First-principles data

LuFeGe2 in Cmcm | r2SCAN meta-GGA | conventional cell volume: 274.5 Å³ | number of formula units Z: 4 | volume per atom: 17.16 Å³